Computed values

- dicesium carbonate (Cs2CO3) (space group No. 62): r2SCAN (remark: elastically unstable) elastic constant (C44) 15.1 GPa, elastic constant (C55) 4.4 GPa, elastic constant (C66) -7.2 GPa
- K3AlAs2 (space group No. 2): r2SCAN+rVV10 elastic constant (C44) 11.0 GPa, elastic constant (C55) 12.2 GPa, elastic constant (C66) 8.7 GPa, elastic constant (C14) -1.7 GPa, elastic constant (C15) 0.2 GPa, elastic constant (C16) -4.9 GPa
- C15H12N2OS (space group No. 2): r2SCAN+rVV10 elastic constant (C45) 0.4 GPa, elastic constant (C46) 0.3 GPa, elastic constant (C56) 1.8 GPa
- telluronevskite (Bi3TeSe2) (space group P-3m1): r2SCAN+rVV10 elastic constant (C11) 79.3 GPa, elastic constant (C12) 23.5 GPa, elastic constant (C13) 23.4 GPa, elastic constant (C33) 33.3 GPa, elastic constant (C44) 21.2 GPa, elastic constant (C14) 11.6 GPa
- C8H13N2O5P (space group Pc): r2SCAN+rVV10 elastic constant (C44) 10.5 GPa, elastic constant (C55) 2.7 GPa, elastic constant (C66) 11.5 GPa, elastic constant (C15) -1.0 GPa, elastic constant (C25) -1.9 GPa, elastic constant (C35) 0.8 GPa
- RbSrNbS4 (space group No. 11): r2SCAN+rVV10 (remark: elastically unstable) elastic constant (C44) 7.2 GPa, elastic constant (C55) 13.3 GPa, elastic constant (C66) -3.1 GPa, elastic constant (C15) -10.2 GPa, elastic constant (C25) -0.7 GPa, elastic constant (C35) 1.5 GPa
- SrMn2F6 (space group No. 162): r2SCAN+U elastic constant (C11) 104 GPa, elastic constant (C12) 60.9 GPa, elastic constant (C13) 55.0 GPa, elastic constant (C33) 68.3 GPa, elastic constant (C44) 35.5 GPa, elastic constant (C15) 8.9 GPa
- TbB4 (space group P4/mbm): r2SCAN elastic constant (C11) 466 GPa, elastic constant (C12) 75.7 GPa, elastic constant (C13) 34.6 GPa, elastic constant (C33) 458 GPa, elastic constant (C44) 118 GPa, elastic constant (C66) 142 GPa
- Ba6Mg11F34 (space group P-1): r2SCAN elastic constant (C45) -0.2 GPa, elastic constant (C46) 2.4 GPa, elastic constant (C56) 2.2 GPa
- InGaS3 (space group No. 36): r2SCAN+rVV10 and r2SCAN elastic constant (C11) 118 GPa, elastic constant (C12) 21.3 GPa, elastic constant (C13) 31.5 GPa, elastic constant (C22) 40.5 GPa, elastic constant (C23) 12.3 GPa, elastic constant (C33) 128 GPa
- rubidium tetrachloroaurate(III) (RbAuCl4) (space group No. 15): r2SCAN+rVV10 elastic constant (C46) -2.7 GPa
- silver yttrium double molybdate (YAgMo2O8) (space group No. 2): r2SCAN elastic constant (C44) 31.9 GPa, elastic constant (C55) 41.0 GPa, elastic constant (C66) 40.9 GPa, elastic constant (C14) 0.9 GPa, elastic constant (C15) 7.8 GPa, elastic constant (C16) 38.1 GPa